Computed values

With r2SCAN+rVV10, we obtain for TlCuI2Br6 [P-1] an electric field gradient V_zz at Tl of 12.1 ×10²¹ V/m², a quadrupole asymmetry parameter for thallium of 0.88, an electric field gradient V_zz at Cu of -7.83 ×10²¹ V/m², a quadrupole asymmetry parameter for copper of 0.06, a modulus of the copper nuclear quadrupole coupling e²Qq/h of 41.7 MHz and a position of the highest-frequency peak in the copper NQR spectrum of 20.8 MHz.

With r2SCAN meta-GGA, we obtain for Pr2CBr [P6_3/mmc] an electric field gradient V_zz at C of 0.59 ×10²¹ V/m², a quadrupole asymmetry parameter for carbon of 0.00, an electric field gradient V_zz at Br of 7.65 ×10²¹ V/m², a quadrupole asymmetry parameter for bromine of 0.00, a modulus of the bromine nuclear quadrupole coupling e²Qq/h of 57.1 MHz and a position of the highest-frequency peak in the bromine NQR spectrum of 28.5 MHz.

Calculations on Sr2Al2Si [C2/m] with r2SCAN meta-GGA yield an electric field gradient V_zz at Si of 0.76 ×10²¹ V/m² and a quadrupole asymmetry parameter for silicon of 0.52.

Calculations on Ni2FeO4 [Fd-3m] with r2SCAN+U yield an electric field gradient V_zz at Ni of -0.63 ×10²¹ V/m², a quadrupole asymmetry parameter for nickel of 0.00, a modulus of the nickel nuclear quadrupole coupling e²Qq/h of 2.47 MHz, a position of the highest-frequency peak in the nickel NQR spectrum of 1.23 MHz, an electric field gradient V_zz at Fe of 0.00 ×10²¹ V/m² and an electric field gradient V_zz at O of -0.19 ×10²¹ V/m².

Calculations on Sb3SeI7 [P3m1] with r2SCAN+rVV10 yield an electric field gradient V_zz at Sb of -5.61 ×10²¹ V/m², a quadrupole asymmetry parameter for antimony of 0.11, a modulus of the antimony nuclear quadrupole coupling e²Qq/h of 73.6 MHz, a position of the highest-frequency peak in the antimony NQR spectrum of 22.0 MHz, an electric field gradient V_zz at Se of -5.24 ×10²¹ V/m² and a quadrupole asymmetry parameter for selenium of 0.00.

With r2SCAN+U, we obtain for CaFe2O4 [Cmcm] an electric field gradient V_zz at Ca of 2.48 ×10²¹ V/m², a quadrupole asymmetry parameter for calcium of 0.07, a modulus of the calcium nuclear quadrupole coupling e²Qq/h of 2.45 MHz, a position of the highest-frequency peak in the calcium NQR spectrum of 0.524 MHz, an electric field gradient V_zz at Fe of -6.36 ×10²¹ V/m² and a quadrupole asymmetry parameter for iron of 0.43.

With r2SCAN meta-GGA, we obtain for YRh4B4 [P4_2/n] an electric field gradient V_zz at Y of 7.82 ×10²¹ V/m², a quadrupole asymmetry parameter for yttrium of 0.00, an electric field gradient V_zz at Rh of 4.07 ×10²¹ V/m², a quadrupole asymmetry parameter for rhodium of 0.64, an electric field gradient V_zz at B of 1.26 ×10²¹ V/m² and a quadrupole asymmetry parameter for boron of 0.60.

Calculations on SmRh2B2C [I4/mmm] with r2SCAN meta-GGA yield an electric field gradient V_zz at Rh of 12.9 ×10²¹ V/m², a quadrupole asymmetry parameter for rhodium of 0.00, an electric field gradient V_zz at B of -1.48 ×10²¹ V/m², a quadrupole asymmetry parameter for boron of 0.00, a modulus of the boron nuclear quadrupole coupling e²Qq/h of 1.46 MHz and a position of the highest-frequency peak in the boron NQR spectrum of 0.729 MHz.

With r2SCAN meta-GGA, we obtain for SrRhO3 [Cmcm] an electric field gradient V_zz at Sr of 5.40 ×10²¹ V/m², a quadrupole asymmetry parameter for strontium of 0.33, a modulus of the strontium nuclear quadrupole coupling e²Qq/h of 39.8 MHz, a position of the highest-frequency peak in the strontium NQR spectrum of 6.58 MHz, an electric field gradient V_zz at Rh of -5.72 ×10²¹ V/m² and a quadrupole asymmetry parameter for rhodium of 0.26.

Calculations on Sr2Ag2Ge [C2/m] with r2SCAN meta-GGA yield an electric field gradient V_zz at Ge of 5.51 ×10²¹ V/m², a quadrupole asymmetry parameter for germanium of 0.99, a modulus of the germanium nuclear quadrupole coupling e²Qq/h of 26.1 MHz and a position of the highest-frequency peak in the germanium NQR spectrum of 3.99 MHz.

Calculations on Cs3Rb2KAs2 [P3m1] with r2SCAN+rVV10 yield an electric field gradient V_zz at K of -1.70 ×10²¹ V/m², a quadrupole asymmetry parameter for potassium of 0.00, a modulus of the potassium nuclear quadrupole coupling e²Qq/h of 2.48 MHz and a position of the highest-frequency peak in the potassium NQR spectrum of 1.24 MHz.

Calculations on Ag3Mo2O8 [Cmce] with r2SCAN meta-GGA yield an electric field gradient V_zz at Mo of -2.60 ×10²¹ V/m², a quadrupole asymmetry parameter for molybdenum of 0.03, a modulus of the molybdenum nuclear quadrupole coupling e²Qq/h of 1.39 MHz and a position of the highest-frequency peak in the molybdenum NQR spectrum of 0.416 MHz.

Calculations on Ba4TeI4 [C2/m] with r2SCAN+rVV10 yield an electric field gradient V_zz at Te of 1.40 ×10²¹ V/m² and a quadrupole asymmetry parameter for tellurium of 0.24.

With r2SCAN+rVV10, we obtain for C30H40CoN6 [P-1] an electric field gradient V_zz at Co of -12.1 ×10²¹ V/m², a quadrupole asymmetry parameter for cobalt of 0.18, a modulus of the cobalt nuclear quadrupole coupling e²Qq/h of 122 MHz and a position of the highest-frequency peak in the cobalt NQR spectrum of 26.1 MHz.

With r2SCAN meta-GGA, we obtain for Ti6IrSn2 [P-62m] an electric field gradient V_zz at Sn of 20.5 ×10²¹ V/m² and a quadrupole asymmetry parameter for tin of 0.03.

Calculations on NaHoCl4 [P2/c] with r2SCAN+rVV10 yield an electric field gradient V_zz at Na of -0.38 ×10²¹ V/m², a quadrupole asymmetry parameter for sodium of 0.18, a modulus of the sodium nuclear quadrupole coupling e²Qq/h of 0.962 MHz and a position of the highest-frequency peak in the sodium NQR spectrum of 0.483 MHz.

Calculations on MnFeSi4 [P4/mmm] with r2SCAN meta-GGA yield an electric field gradient V_zz at Mn of 0.29 ×10²¹ V/m², a quadrupole asymmetry parameter for manganese of 0.00, a modulus of the manganese nuclear quadrupole coupling e²Qq/h of 2.31 MHz, a position of the highest-frequency peak in the manganese NQR spectrum of 0.693 MHz, an electric field gradient V_zz at Fe of -5.94 ×10²¹ V/m² and a quadrupole asymmetry parameter for iron of 0.00.

Calculations on PbBeGeO4 [Cm] with r2SCAN meta-GGA yield an electric field gradient V_zz at Pb of -22.9 ×10²¹ V/m², a quadrupole asymmetry parameter for lead of 0.24, an electric field gradient V_zz at Be of -0.125 ×10²¹ V/m², a quadrupole asymmetry parameter for beryllium of 0.77, a modulus of the beryllium nuclear quadrupole coupling e²Qq/h of 0.159 MHz and a position of the highest-frequency peak in the beryllium NQR spectrum of 0.087 MHz.

Calculations on BaMg9Zn3 [C2/m] with r2SCAN meta-GGA yield an electric field gradient V_zz at Ba of 1.99 ×10²¹ V/m², a quadrupole asymmetry parameter for barium of 0.84, a modulus of the barium nuclear quadrupole coupling e²Qq/h of 11.3 MHz and a position of the highest-frequency peak in the barium NQR spectrum of 6.30 MHz.

Calculations on Pb3Sb2Te2S4 [R-3m] with r2SCAN+rVV10 yield an electric field gradient V_zz at Sb of -1.94 ×10²¹ V/m², a quadrupole asymmetry parameter for antimony of 0.00, a modulus of the antimony nuclear quadrupole coupling e²Qq/h of 25.5 MHz, a position of the highest-frequency peak in the antimony NQR spectrum of 7.65 MHz, an electric field gradient V_zz at Te of -2.67 ×10²¹ V/m² and a quadrupole asymmetry parameter for tellurium of 0.00.

With r2SCAN+rVV10, we obtain for Tl2HgCl3F [Immm] an electric field gradient V_zz at Tl of -5.48 ×10²¹ V/m², a quadrupole asymmetry parameter for thallium of 0.56, an electric field gradient V_zz at F of 12.7 ×10²¹ V/m² and a quadrupole asymmetry parameter for fluorine of 0.06.

With r2SCAN meta-GGA, we obtain for MgAg2Ge [P4/mmm] an electric field gradient V_zz at Mg of -0.36 ×10²¹ V/m², a quadrupole asymmetry parameter for magnesium of 0.00, a modulus of the magnesium nuclear quadrupole coupling e²Qq/h of 1.72 MHz, a position of the highest-frequency peak in the magnesium NQR spectrum of 0.515 MHz, an electric field gradient V_zz at Ag of -1.62 ×10²¹ V/m² and a quadrupole asymmetry parameter for silver of 0.56.

With r2SCAN meta-GGA, we obtain for HfZr2Ni2Pd2As4 [Pm] an electric field gradient V_zz at Hf of -7.16 ×10²¹ V/m², a quadrupole asymmetry parameter for hafnium of 0.34, a modulus of the hafnium nuclear quadrupole coupling e²Qq/h of 583 MHz and a position of the highest-frequency peak in the hafnium NQR spectrum of 123 MHz.

With r2SCAN+U, we obtain for KCuCl2F [I4/mcm] an electric field gradient V_zz at K of 0.63 ×10²¹ V/m², a quadrupole asymmetry parameter for potassium of 0.00, a modulus of the potassium nuclear quadrupole coupling e²Qq/h of 0.924 MHz, a position of the highest-frequency peak in the potassium NQR spectrum of 0.462 MHz, an electric field gradient V_zz at Cu of -15.5 ×10²¹ V/m² and a quadrupole asymmetry parameter for copper of 0.50.